Cs2CeI6 (cesium cerium iodide) [No. 164]
functional: GGA-PBEsol
cell volume V (9 atoms): 400.7 Å³

CaV2In4 intermetallic [No. 139]
functional: PET-OMat-S (machine-learned potential)
remark: not the ground state
volume of the unit cell (14 atoms): 296.2 Å³

LaCoGe3 [I4mm]
functional: vdW-DF-cx
conventional cell volume: 182.0 Å³
number of atoms in the cell: 10
volume per atom: 18.20 Å³

As2Ir2O7 [Fd-3m]
functional: MACE-MPA-0 (machine-learned potential)
volume of the conventional unit cell: 995.6 Å³
number of formula units Z: 8